Computed values

Within HSE06, FeMn3Pt4 (P4/mmm, tetragonal) (remark: not the ground state) is found to have a total spin moment of 17.55 μB per formula unit.

Sm2Mn2Fe15 (R-3m) was studied in r2SCAN (remark: 4f moments left out), where its net moment per formula unit equals 44.80 μB.

FeIr2Ni8 (C2/m, monoclinic) was studied in HISS (remark: another spin order may be lower), where its total spin moment equals 12.13 μB per formula unit.

LiNiPO4·3H2O (P3, trigonal) was studied in r2SCAN+U+rVV10 (remark: the magnetic order is undecided), where its M_tot per f.u. equals 2.00 μ_B.

Within r2SCAN+U, Br6Rb2U (P21/c, monoclinic) (remark: the magnetic order is undecided) is found to have a magnetic moment of 2.00 μB/formula unit.

Within r2SCAN+rVV10, Cr2MgTe5Zr (Cm, monoclinic) is found to have a total magnetic moment of 0.00 μB per formula unit.

Co3Mn (Pm-3m) was studied in PBE (remark: doubtful), where its total spin moment per formula unit equals 0.21 μB.

Within LDA, rubidium cobalt fluoride (P4/mmm, tetragonal) is found to have a total magnetic moment per formula unit of 0.00 μB.

Within r2SCAN+D4, CoSc2 (I4/mcm, tetragonal) (remark: in its own antiferromagnetic order) is found to have a total spin moment per formula unit of 0.00 μB.

CsCoScF6 (C2/m) was studied in r2SCAN+U, where its magnetic moment per formula unit equals 0.00 μB.

Within r2SCAN, Ga3Ti (Pm-3m, cubic) is found to have a magnetic moment per formula unit of 0.00 μB.

Pd5ScSn (P4/mmm, tetragonal) was studied in r2SCAN, where its total spin moment per formula unit equals 0.00 μB.

Within r2SCAN, Co2HfMn (Fm-3m, cubic) is found to have a magnetic moment per formula unit of 5.13 μB.

Within r2SCAN, monoclinic scandium oxide is found to have a net magnetic moment of 0.00 μB per formula unit.

L12 CrPd3 was studied in PBEsol, where its M_tot equals 0.00 μB per formula unit.

Within r2SCAN+U+rVV10, cubic perovskite thallium manganese chloride is found to have a total magnetic moment of 0.00 μB per formula unit.